r²SCAN gives Zr2Ni2GaBi [#122] an energy separation between the two highest valence bands of 0.00 eV.